{"compound": "triclinic Hf7 Nb1 O16", "space_group": "P1, no. 1", "method": "r2SCAN0", "volume of the unit cell (Z = 1) [Å³]": 272.9}
{"compound": "La2Co4AsP3", "space_group": "Amm2", "method": "DFT-r2SCAN", "unit-cell volume (20 atoms) [Å³]": 326.2}
{"compound": "Ba2SrIrO6", "space_group": "Fm-3m", "method": "PET-OMat-S (machine-learned potential)", "remark": "not the ground state", "cell volume [Å³]": 650.5, "number of formula units Z": 4, "volume per atom [Å³]": 16.26}
{"compound": "orthorhombic Ba5 Ga2 H2 Li2 P4 S2", "space_group": "Imm2, no. 44", "method": "DFT-r2SCAN", "cell volume V [Å³]": 764.3, "number of atoms in the cell": 34, "volume per atom [Å³]": 22.48}